Q: What does r2SCAN+rVV10 give for YbSiTe$_{3}$ (space group R-3, rhombohedral)?
A: The formation energy relative to the convex hull is 55 meV per atom, the cohesive energy (E$_{coh}$) is 3.68 eV atom⁻¹, the total density of states (TDOS) at E$_{F}$ is 0.68 per eV per atom, the band-structure Sommerfeld coefficient γ$_{band}$ is 8.05 mJ/(mol K²), the D$_{calc}$ is 6.05 g/cm3 and the heat of formation with spin-orbit effects included is -0.777 eV atom⁻¹.

Task: estimate the r2SCAN, harmonic, at constant volume result for MgSi$_{3}$C$_{2}$N$_{2}$ (space group Pmn2$_{1}$, orthorhombic).
Answer: harmonic heat capacity C$_{V}$ at 298 K (r2SCAN) 114.4 J/(mol K)

Q: What does r2SCAN meta-GGA give for Cu$_{6}$Au$_{3}$Ge (space group P2$_{1}$/m, monoclinic)?
A: The formation energy relative to the convex hull is 43 meV per atom, the cohesive energy (E$_{coh}$) is 3.75 eV atom⁻¹, the total density of states (TDOS) at E$_{F}$ is 0.28 per eV per atom, the band-structure Sommerfeld coefficient γ$_{band}$ is 6.7 mJ/(mol K²), the D$_{calc}$ is 12.57 g/cm3 and the heat of formation with spin-orbit effects included is -0.007 eV atom⁻¹.

Task: estimate the r2SCAN+rVV10 result for SrZrTe4 (space group Cmcm).
Answer: formation energy relative to the convex hull 116 meV per atom, cohesive energy (E$_{coh}$) 4.11 eV atom⁻¹, total density of states (TDOS) at E$_{F}$ 0.40 per eV per atom, band-structure Sommerfeld coefficient γ$_{band}$ 5.70 mJ/(mol K²), D$_{calc}$ 5.79 g/cm3 and heat of formation with spin-orbit effects included -1.114 eV atom⁻¹

Q: What does r2SCAN+rVV10 give for V$_{2}$CAs$_{2}$ (space group R-3m, rhombohedral)?
A: The formation energy relative to the convex hull is 107 meV per atom, the cohesive energy (E$_{coh}$) is 5.17 eV atom⁻¹, the total density of states (TDOS) at E$_{F}$ is 0.67 per eV per atom, the band-structure Sommerfeld coefficient γ$_{band}$ is 7.90 mJ/(mol K²) and the D$_{calc}$ is 5.92 g/cm3.

Q: What does r2SCAN meta-GGA give for La2AgCuO2Te2 (space group P-4m2)?
A: The phonon contribution to the entropy (T = 50 K) is 57.6 J/(mol K), the phonon contribution to the entropy (T = 100 K) is 133.6 J/(mol K), the phonon contribution to the entropy (T = 200 K) is 240.8 J/(mol K), the phonon contribution to the entropy (T = 298 K) is 312.8 J/(mol K), the phonon contribution to the entropy (T = 600 K) is 446.4 J/(mol K) and the phonon contribution to the entropy (T = 1000 K) is 547.2 J/(mol K).

Q: What does PBEsol+DMFT give for V$_{2}$MnSn$_{2}$Si$_{4}$ (space group C2, monoclinic)?
A: The Sommerfeld constant is 31.464 mJ/(mol K²).

Q: What does r2SCAN meta-GGA give for Ca$_{3}$In$_{11}$ (space group Immm, orthorhombic)?
A: The cohesive energy (E$_{coh}$) is 2.68 eV atom⁻¹, the total density of states (TDOS) at E$_{F}$ is 0.35 per eV per atom, the band-structure Sommerfeld coefficient γ$_{band}$ is 11.6 mJ/(mol K²) and the D$_{calc}$ is 6.06 g/cm3.